DFT results

We ran r²SCAN+rVV10 on Ti<sub>2</sub>Te<sub>3</sub>Se in No. 6 and found that its N_3d(E<sub>F</sub>) of Ti in states/(eV·Ti atom) is 0.75, its N_5s(E<sub>F</sub>) of Te in states/(eV·Te atom) is 0.006, its N_5p(E<sub>F</sub>) of Te in states/(eV·Te atom) is 0.12 and its N_4p(E<sub>F</sub>) of Se in states/(eV·Se atom) is 0.089.
We ran r²SCAN on CoNiRh2 in P4/mmm and found that its N_3d(E<sub>F</sub>) of Co in states/(eV·Co atom) is 0.53, its N_3d(E<sub>F</sub>) of Ni in states/(eV·Ni atom) is 0.67 and its N_4d(E<sub>F</sub>) of Rh in states/(eV·Rh atom) is 0.76.